Calculated properties

r²SCAN+rVV10 gives Cs₂RbK₃I₆ (space group C2/m, #12) a calculated smallest direct gap including spin–orbit coupling (SOC) of 4.13 eV.
r²SCAN+rVV10 predicts that CsCdIrBr₆ (space group P312, #149) has a calculated smallest direct gap including spin–orbit coupling (SOC) of 2.16 eV.
r²SCAN+rVV10 predicts that Bi₃O₂S₃ (space group I4/mmm, #139) has a calculated smallest direct gap including spin–orbit coupling (SOC) of 0.09 eV.
r²SCAN+rVV10 predicts that NaTl₂InI₄ (space group P2/m, #10) has a calculated smallest direct gap including spin–orbit coupling (SOC) of 1.47 eV.
r²SCAN gives HfP₂O₇ (space group P-1, #2) a calculated smallest direct gap including spin–orbit coupling (SOC) of 6.14 eV.